Calculated properties

r2SCAN+U predicts that K2Ag4Cr3O12 in P1 has a conventional cell volume (21 atoms) of 331.8 Å³. r2SCAN+U predicts that CuMnTeO6 in P42nm has a unit cell volume (Z = 2) of 187.0 Å³. PBEsol gives Hg2GeSiAs4 in I-42m a unit-cell volume of 395.2 Å³ and a number of formula units Z of 2. r²SCAN predicts that Sr8MnGe in P6_3/mmc has a conventional cell volume (20 atoms) of 972.8 Å³ and a volume per atom of 48.64 Å³. PBEsol predicts that Al4N3As in R-3m has a cell volume V (hexagonal axes) of 258.1 Å³ and a number of atoms in the cell of 24. r²SCAN predicts that ordered Si0.5Sn0.125Ge0.375 in P1 has a volume of the unit cell (8 atoms) of 181.2 Å³. r2SCAN+rVV10 gives CaYRh in I4mm a volume of the conventional unit cell (Z = 2) of 154.1 Å³. r²SCAN predicts that Cu7Ga in Fm-3m has a cell volume of 377.3 Å³ and a number of formula units Z of 4. r2SCAN+rVV10 gives C6H9N5O4 in P-1 a unit cell volume (Z = 2) of 425.3 Å³. PBE gives Lu2NiSn6 in Cmmm a unit cell volume (Z = 2) of 430.4 Å³ and a volume per atom of 23.91 Å³. LDA gives 2H delafossite CuGaO2 a unit cell volume of 85.30 Å³ and a number of atoms in the cell of 8. PBEsol predicts that RuRh3 in Pmmm has a unit cell volume of 53.79 Å³ and a number of formula units Z of 1. MACE-MPA-0 (machine-learned potential) gives ScWCr in Imma a cell volume V (12 atoms) of 200.4 Å³ and a volume per atom of 16.70 Å³. r²SCAN predicts that CeSi2 in I4_1/amd has a unit cell volume of 237.2 Å³ and a number of atoms in the cell of 12. PBE gives PtPdGa2 in P4/mmm a unit cell volume of 61.92 Å³ and a number of formula units Z of 1. optB88-vdW gives TaSe2 in P6_3/mmc a unit cell volume (6 atoms) of 136.8 Å³ and a volume per atom of 22.80 Å³. HSE06 predicts that YNi2Zn4 in I4/mmm has a unit cell volume of 207.9 Å³ and a number of atoms in the cell of 14. PBEsol gives Ti2Rh5Cu2Al5 in P4mm a unit-cell volume (14 atoms) of 188.0 Å³ and a volume per atom of 13.43 Å³. r²SCAN gives CsRbNa2Ti2O6 in Amm2 a unit-cell volume of 368.0 Å³ and a number of formula units Z of 2. PET-MAD-S 1.6 (machine-learned potential) gives Ta4Mo3 in P6/mmm a volume of the unit cell (7 atoms) of 120.4 Å³. SCAN+rVV10 gives Bi in P6_3/mmc a unit cell volume of 60.64 Å³, a number of atoms in the cell of 2 and a volume per atom of 30.32 Å³. r2SCAN+D3(BJ) gives Pd3TeS2Se3 in P3m1 a volume of the conventional unit cell of 175.3 Å³, a number of formula units Z of 1 and a volume per atom of 19.48 Å³. PBE gives A15 Mo3Si in Pm-3n a unit cell volume of 118.0 Å³ and a number of formula units Z of 2. TPSS predicts that ordered TaW0.5Mo0.5 in F-43m has a cell volume of 266.3 Å³, a number of atoms in the cell of 16 and a volume per atom of 16.65 Å³. TPSS predicts that ordered SrHf0.5Zr0.5O3 in I4/m has a cell volume of 278.4 Å³ and a number of atoms in the cell of 20. r2SCAN+rVV10 gives alpha-BeSO4 a unit cell volume (12 atoms) of 135.1 Å³ and a volume per atom of 11.26 Å³. r²SCAN gives Sc2Hf3N4 in P-3m1 a cell volume V (Z = 1) of 114.9 Å³. r²SCAN gives CdMnSn2O6 in R3 a volume of the conventional unit cell (hexagonal axes) of 374.7 Å³ and a number of formula units Z of 3. PBEsol predicts that ordered K0.5Na0.5ZnBi in P4mm has a cell volume (6 atoms) of 169.1 Å³. r²SCAN gives Co3In in P63/mmc a cell volume (Z = 2) of 110.5 Å³. r2SCAN+rVV10 predicts that CaGeSe2 in Pm has a unit-cell volume of 100.2 Å³ and a number of atoms in the cell of 4. optB88-vdW gives ZrNbAs in I4/mmm a unit cell volume (12 atoms) of 224.6 Å³ and a volume per atom of 18.72 Å³.